compound, space group, theory, remark, result
ordered Ba0.5Ca0.5Te, R3m, DFT (PBEsol), -, "volume of the unit cell (hexagonal axes, 12 atoms) 435.1 Å³"
Mg2CdF6, P-31m, r2SCAN meta-GGA, -, volume of the unit cell 109.7 Å³; number of atoms in the cell 9
AuPTeI, Pmc2_1, DFT (PBEsol), -, volume of the unit cell 214.7 Å³; number of formula units Z 2
LiCaPb, P-6m2, r2SCAN meta-GGA, -, volume of the unit cell (9 atoms) 231.6 Å³
Ni2In3, P-3m1, r2SCAN meta-GGA, -, volume of the unit cell (5 atoms) 88.00 Å³
NbIrSn, F-43m, DFT-LDA, -, volume of the unit cell (Z = 4) 228.7 Å³
Ag2CdGeSe3Te, Cm, HSE06 hybrid DFT, -, volume of the unit cell 448.3 Å³; number of formula units Z 2
Mo2PtNi, I4/mmm, PET-OMat-S (machine-learned potential), -, volume of the unit cell (8 atoms) 114.4 Å³; volume per atom 14.30 Å³
TmRhIn, P-62m, r2SCAN meta-GGA, -, volume of the unit cell (9 atoms) 183.6 Å³
ZrTi2C3, Immm, r2SCAN meta-GGA, -, volume of the unit cell (12 atoms) 134.4 Å³; volume per atom 11.20 Å³
silver sesquioxide, Fdd2, r²SCAN+rVV10, -, volume of the unit cell 489.6 Å³; number of formula units Z 8
C14H10Ag2N2O9, C2/c, r²SCAN+rVV10, -, volume of the unit cell (148 atoms) 1481 Å³
L10-ordered MnGa, -, PET-OMat-S (machine-learned potential), -, volume of the unit cell 26.95 Å³; number of formula units Z 1; volume per atom 13.47 Å³
CrCoNi2, P4/mmm, DFT (PBEsol), doubtful, volume of the unit cell (4 atoms) 42.15 Å³
Tl2PtBr5Cl, I4mm, DFT (PBEsol), -, volume of the unit cell 511.3 Å³; number of formula units Z 2
Sc3CrO6, R-3, RPBE, -, volume of the unit cell (hexagonal axes) 711.6 Å³; number of atoms in the cell 60; volume per atom 11.86 Å³